Calculated properties

When the (0001) facet of PdNiAs [P-62m, #189] (outermost layer Ni3As2, subsurface Pd3As and, on the other side, outermost layer Pd3As, subsurface Ni3As2) is calculated with r2SCAN, the mean specific surface energy is 1.07 J m⁻² and the azimuthally averaged mean surface stress (tensile > 0) is 1.6 N/m.

We ran r2SCAN on TiMn2Si [P4/mmm, #123] and found that its ρ_calc is 6.12 g/cm³.